First-principles data

Within Stillinger-Weber (force field), zinc-blende CdTe (space group F-43m) is found to have a unit cell volume (8 atoms) of 275.4 Å³.

Within HSEsol, CsMnBr3 (space group P63/mmc) is found to have a unit cell volume (Z = 2) of 320.9 Å³ and a volume per atom of 32.09 Å³.

orthorhombic ScTaB4 (space group Immm) was studied in DFT-PBEsol, where its unit cell volume equals 110.5 Å³ and its number of atoms in the cell equals 12.

Within PET-OMat-S (machine-learned potential), triclinic Hf2Sn2TeS3Se4 (space group P1) is found to have a unit cell volume (12 atoms) of 413.3 Å³.